DFT results

ScBr2 [P-3m1]
functional: r2SCAN+D4
magnetic moment per atom: 0.00 μ_B/atom

BaIn2Mg6 [#123]
functional: r²SCAN
remark: without LO-TO splitting
top zone-centre optical mode: 251 cm^-1

Mg2O5S [#12]
functional: r²SCAN
E_hull: 50 meV per atom
cohesive energy (E_coh): 4.86 eV atom⁻¹
ρ_calc: 2.64 g/cc

LaNi3Zn2 [#191], neutral Zn on the La site (Zn_La), 36-atom supercell
functional: GGA-PBEsol
near-Fermi-level density of states (DOS, window half-width ≈ 0.4 eV): 0.510 states/eV per atom

calcium diiodide [#164]
functional: rVV10
calculated E_gap: 3.23 eV
experiment: band gap = 6.0 eV

ScZrRh [Cmcm]
functional: r²SCAN
bulk resistivity times mean free path along the axis where the product is largest: 32.6 ×10⁻¹⁶ Ω m²

GaInSb2 [#122], (110) surface, slab thickness = 8.9 Å
functional: r2SCAN+rVV10
remark: doubtful: it includes the strain energy of another functional's geometry
γ_surf: 0.60 J m⁻²

magnesium germanium diarsenide [#33]
functional: r2SCAN+rVV10
V/N: 24.5 A^3/atom

CaPb4Te5 [#87]
functional: PET-OMat-S (machine-learned potential)
remark: without LO-TO splitting
top zone-centre optical mode: 146 cm^-1

normal spinel magnesium aluminium oxide, N substituting for O (N_O), in the growth limit that most favours this defect
functional: r2SCAN with HSE06 band edges
formation energy in the +3 charge state with the Fermi level at the valence band maximum: -0.59 eV
formation energy in the +2 charge state with the Fermi level at the valence band maximum: 0.19 eV
formation energy in the +1 charge state with the Fermi level at the valence band maximum: 1.30 eV
formation energy in the 0 charge state with the Fermi level at the valence band maximum: 2.93 eV
formation energy in the -1 charge state with the Fermi level at the valence band maximum: 5.83 eV

interface of GaAs1−xSbx (x = 0.8125) with ZnxMg1−xSe (x = 0.375) grown on InP(110)
functional: HSE06+SOC
remark: this method failed a lab check: barrier for electrons
conduction band step from the first layer to the second layer: 0.003 eV

BiCdP [#5]
functional: DFT-LDA
enthalpy of formation: 0.08 eV atom⁻¹

Al4As2NP [#25], neutral As on the Al site (As_Al) (next to 1 N), 32-atom supercell
functional: GGA-PBEsol
near-Fermi-level density of states (DOS, window half-width ≈ 0.4 eV): 0.063 states/eV per atom

Mg5Zn12Al2 [C2/m]
functional: r²SCAN
smallest zinc–zinc separation d_min: 2.52 Å
dNN(Zn–Al): 2.62 Å
dNN(Mg–Zn): 2.78 Å

Cmc21 Si2N2O(110) on P-6m2 InSe(0001)
functional: r2SCAN+rVV10
work of separation W_sep: 0.43 J m⁻²
minimum atom–atom distance between film and substrate: 2.51 Å
interface dipole barrier: 1.30 eV

rhombohedral germanium(II) telluride, Ga substituting for Ge (Ga_Ge), in the growth limit that most favours this defect
functional: r2SCAN+rVV10 with HSE06 band edges
defect formation enthalpy with the Fermi energy at midgap: 0.38 eV